First-principles data

crystal & space group & system & functional & remark & result \\
\hline
C7H6N4NiS2 & P21/c & - & r2SCAN+rVV10 & - & distance between the nearest carbon and hydrogen atoms 1.08 Å; distance between the nearest carbon and nitrogen atoms 1.17 Å; distance between the nearest carbon and sulfur atoms 1.63 Å; distance between the nearest nickel and nitrogen atoms 1.95 Å \\
Li$_2$CuO$_2$ & #71 & at 300 K & DFT (r2SCAN) & - & lattice thermal conductivity (κ$_l$) along [100] 41 W/mK; b-axis lattice thermal conductivity 16 W/mK; c-axis lattice thermal conductivity 21 W/mK \\
In4GeS3 & I4/mmm & (101) surface, ending in InGe over InS & DFT (r2SCAN) & - & work function φ 4.2 eV \\
CdCuTiSe4 & I-4 & - & DFT (PBEsol) & - & density of states N(E) averaged over approximately E$_F$ ± 0.2 eV 0.658 states/eV per atom \\
Al$_4$GeO$_8$ & #12 & Cl incorporated on the O sublattice ($\mathrm{Cl_{O}}$), site 4i at 0.44 0 0.08, in the growth that favours it most & r2SCAN with HSE06 band edges & - & defect formation energy at the valence band maximum (q = +1) -0.98 eV; defect formation energy at the valence band maximum (q = -1) 8.81 eV \\
MgPd$_3$Cu$_2$ & #164 & +3% biaxial strain in the (10-10) plane & DFT (LDA) & - & cell volume per atom 14 Å3/atom \\
Ca$_2$MgGa$_4$Al$_3$ & #115 & - & DFT (r2SCAN) & - & lightness (L*) 82; CIELAB a* -3; CIELAB b* 0.00; C* (CIELAB color) 3 \\
BaPBiO$_6$ & #149 & - & hybrid DFT (HSE06) & - & cell volume per atom 14 Å3/atom \\
ordered Cs$_{1.5}$Rb$_{0.5}$KAs & #156 & - & r2SCAN+rVV10 & - & m$_e$* (∥ ab) 0.21 m_0; m$_e$* along c 0.20 m_0 \\
ScSbTe3 & Pnma & interstitial H & r2SCAN+rVV10 with HSE06 band edges & - & (+/-) defect level above the top of the valence band 0.56 eV; (+/-) defect level below the bottom of the conduction band 0.59 eV \\
Na$_2$MgSnTe$_4$ & #121 & - & r2SCAN+rVV10 with independent particles and G0W0's gap, where absorption reaches 1 per μm & by direct transitions alone, 0.84 eV above the indirect gap & absorption onset (α = 1 μm⁻¹) 2.51 eV \\
melt-quenched amorphous Se$_{45}$Te$_{30}$As$_{16}$Si$_9$ & - & - & a learned potential & - & mass density 4.447 g/cc; atomic number density 30.319 atoms/nm³; average coordination 2.386 \\
scheelite-type HfSiO$_4$ & #88 & mobile electrons & HSE06 + spin-orbit coupling & - & 900 K Seebeck coefficient when doped to 1e+18 carriers per cubic centimeter -864 uV/K; 900 K Seebeck coefficient when doped to 1e+19 carriers per cubic centimeter -665 uV/K; 900 K Seebeck coefficient when doped to 1e+20 carriers per cubic centimeter -467 uV/K; 900 K Seebeck coefficient when doped to 1e+21 carriers per cubic centimeter -268 uV/K \\
RbBe2MoF8 & R-3 & - & r2SCAN+U & - & VB effective density of states at 300 K 1.2e+21 cm^-3; VB1–VB2 splitting in the spin channel of the VBM 0.17 eV; absolute energy difference between the majority- and minority-spin VBMs 1.97 eV \\
CsTl$_2$BiI$_6$ & #146 & - & r2SCAN+rVV10 & - & distance between the nearest bismuth and iodine atoms 3.09 Å; distance between the nearest thallium and iodine atoms 3.40 Å; distance between the nearest cesium and iodine atoms 3.75 Å \\
Fe$_2$IrSi & #216 & - & DFT (r2SCAN) & - & ε$_1$ at 633 nm 3.0; dielectric loss factor ε″ at 633 nm wavelength 36 \\
LaRh$_6$GeSi$_3$ & #187 & - & DFT (r2SCAN) & - & La-site V$_{zz}$ -6.29 ×10²¹ V/m²; quadrupole asymmetry parameter for lanthanum 0.00; unsigned quadrupole coupling constant (QCC) of La 31.3 MHz; maximum lanthanum nuclear quadrupole resonance (NQR) frequency 6.71 MHz; Ge-site V$_{zz}$ 2.37 ×10²¹ V/m²; quadrupole asymmetry parameter for germanium 0.00 \\
KAgO & #139 & at 300 K & DFT (r2SCAN) & - & lattice thermal conductivity (κ$_l$) along [100] 2.6 W/mK; b-axis lattice thermal conductivity 2.6 W/mK; c-axis lattice thermal conductivity 2.6 W/mK \\
ordered Hg$_{0.75}$Zn$_{0.25}$S$_{0.5}$Se$_{0.5}$ & #35 & -2% uniaxial strain along [100] & PET-OMat-S+D3(BJ) (machine-learned potential) & - & strain energy E$_s$ 1.496 meV per atom; uniaxial stress (tension positive) -0.891 GPa \\
rock-salt YTe & - & - & r2SCAN+rVV10 & - & Im ε$_{inter}$ at ħω = 0.5 eV 3.6; Im ε$_{inter}$ at ħω = 0.75 eV 2.0; Im ε$_{inter}$ at ħω = 1 eV 1.8; Im ε$_{inter}$ at ħω = 1.25 eV 1.7; Im ε$_{inter}$ at ħω = 1.5 eV 1.9; Im ε$_{inter}$ at ħω = 2 eV 2.5 \\
β-Li$_3$AsO$_4$ & - & - & DFT (r2SCAN) & - & m$_e$* along c 0.59 m_0; m$_e$* along a 0.60 m_0; effective electron mass in the b direction 0.63 m_0 \\
Cs$_2$Te & #62 & - & r2SCAN+rVV10 & - & pressure coefficient of the band gap dE_g/dP 59.9 meV/GPa; theoretical band-gap deformation potential dE_g/d ln V -0.37 eV; theoretical dE_g^dir/d ln V -0.37 eV; inverse volume compressibility 6.2 GPa \\
BaEu2PdO5 & P4/mbm & at 300 K & DFT (r2SCAN) & - & lattice thermal conductivity (κ$_l$) along [100] 2.1 W/mK; b-axis lattice thermal conductivity 2.1 W/mK; c-axis lattice thermal conductivity 2.5 W/mK \\
HfRu$_2$NiGe$_2$ & #115 & - & DFT (PBEsol) & - & enthalpy of formation -0.3 eV per atom \\
Ag2CdGeS4 & Pmn21 & - & r2SCAN + spin-orbit coupling & The undoped crystal's own electrons and holes change the coefficient by 10 μV/K or more up to 10¹⁸ per cm³ at 900 K, and the second set's often at heavier doping and lower temperature too. Those values hang on the gap, and on giving electrons and holes the same relaxation time. r2SCAN usually makes a gap too narrow. HSE06 gives these bands a gap of 1.75 eV & intrinsic electrical conductivity in the a direction divided by the relaxation time at 600 K 0.00018 ×10¹⁸ per Ω m s; intrinsic electrical conductivity in the a direction divided by the relaxation time at 900 K 0.011 ×10¹⁸ per Ω m s; conductivity-to-relaxation-time ratio (undoped, b direction, 600 K) 0.00013 ×10¹⁸ per Ω m s; conductivity-to-relaxation-time ratio (undoped, b direction, 900 K) 0.0084 ×10¹⁸ per Ω m s; intrinsic electrical conductivity in the c direction divided by the relaxation time at 600 K 0.00014 ×10¹⁸ per Ω m s; intrinsic electrical conductivity in the c direction divided by the relaxation time at 900 K 0.0088 ×10¹⁸ per Ω m s \\
ordered SnS$_{1.5}$Se$_{0.25}$Te$_{0.25}$ & #8 & - & hybrid DFT (HSE06) & - & unit-cell parameter a 12.88 Å; b 7.670 Å; lattice parameter c 7.449 Å \\
MgSnAsP & #24 & at 600 K & r2SCAN+rVV10 & - & lattice thermal conductivity (κ$_l$) along [100] 5.5 W/mK; b-axis lattice thermal conductivity 5.7 W/mK; c-axis lattice thermal conductivity 5.9 W/mK \\
NbNiRh$_2$ & #123 & - & DFT (r2SCAN) & - & ε$_1$ at 633 nm 12; dielectric loss factor ε″ at 633 nm wavelength 50 \\
pre-perovskite PbTiO$_3$ & #87 & Bi incorporated on the Pb sublattice ($\mathrm{Bi_{Pb}}$) & r2SCAN with HSE06 band edges & further charges may be stable & unpaired electron count at charge +1 0.00; unpaired electron count at charge 0 1 \\
NiAs-type SnCu & - & Ni incorporated on the Cu sublattice ($\mathrm{Ni_{Cu}}$), 1 in 16 & DFT (r2SCAN) & - & energy of substitution -0.5 eV \\
Hf2PtS4Se2 & C2/m & - & PET-MAD-S 1.6+D3(BJ) (machine-learned potential) & - & enthalpy of formation -1.3 eV per atom \\
VW$_2$Al & #131 & - & DFT (r2SCAN) & - & V-site V$_{zz}$ 2.60 ×10²¹ V/m²; quadrupole asymmetry parameter for vanadium 0.00; unsigned quadrupole coupling constant (QCC) of V 3.27 MHz; maximum vanadium nuclear quadrupole resonance (NQR) frequency 0.701 MHz; W-site V$_{zz}$ 9.70 ×10²¹ V/m²; quadrupole asymmetry parameter for tungsten 0.87 \\